Simulation summary

1. rock-salt CrN (space group Fm-3m, No. 225): GGA-PBEsol (remark: not the ground state) unit-cell volume (8 atoms) 66.63 Å³
2. BiRbK2I6 (space group Fm-3m, No. 225): r²SCAN unit-cell volume (40 atoms) 2179 Å³, volume per atom 54.48 Å³
3. BiAg5Pd6 (space group Cmmm, No. 65): GGA-PBEsol unit-cell volume (Z = 2) 387.1 Å³
4. ScFe2WN (space group P4/mmm, No. 123): HSE (remark: doubtful) unit-cell volume (5 atoms) 67.03 Å³
5. CsCN (space group Pmmn, No. 59): GGA-PBEsol unit-cell volume 181.4 Å³, number of formula units Z 2
6. V3B2 (space group P4/mbm): r²SCAN unit-cell volume 97.70 Å³, number of formula units Z 2, volume per atom 9.770 Å³
7. Sn5SeTe4 (space group R-3m, No. 166): r²SCAN unit-cell volume (hexagonal axes, 30 atoms) 936.9 Å³
8. RbHClF (space group R3m, No. 160): r²SCAN unit-cell volume (hexagonal axes, 12 atoms) 326.4 Å³
9. SnCdCuAgSe2S2 (space group P1, No. 1): PET-OMat-S (machine-learned potential) unit-cell volume (Z = 1) 201.1 Å³
10. SnGe2Si21 (space group Cmm2, No. 35): PET-MAD-S 1.6 (machine-learned potential) unit-cell volume 1060 Å³, number of atoms in the cell 48
11. HfFe4Si3 (space group P4/mmm, No. 123): r²SCAN unit-cell volume 90.98 Å³, number of formula units Z 1
12. ZrZnIr2 (space group I4/mmm, No. 139): HISS unit-cell volume (Z = 2) 123.2 Å³